At the r2SCAN level, corundum-type In2O3 [R-3c] shows a Fröhlich electron–LO-phonon coupling constant α for the conduction band of 0.88, a Fröhlich polaron binding energy for electrons of 60.1 meV, a mp* (large electron polaron) of 0.224 m_0, an average LO phonon energy of 68 meV, an ε∞ (polaron model input) of 4.47 and a static dielectric constant used in the polaron calculation of 12.1.